Simulation summary

| Compound | Space group | Method | Result |
|---|---|---|---|
| BaLa2Fe2O7 | I4/mmm | r2SCAN+U | hole mass (in the ab plane) 0.73 m_e |
| NaUO$_{2}$(BO$_{3}$) | Pbcm, No. 57 | r2SCAN | hole mass (along c) 0.47 m_e; hole mass (along b) 3.5 m_e |
| BaZnMnSe$_{3}$ | Cmcm, No. 63 | r2SCAN+rVV10 | hole mass (along a) 0.41 m_e; hole mass (along b) 3.4 m_e; hole mass (along c) 5.0 m_e |
| PuVCl$_{5}$ | P2$_{1}$/m, No. 11 | r2SCAN+U+rVV10 | hole mass (along b) 3.1 m_e |
| CdI2-type germanium(II) iodide | - | r2SCAN+rVV10 | hole mass (in the ab plane) 1.0 m_e; hole mass (along c) 1.2 m_e |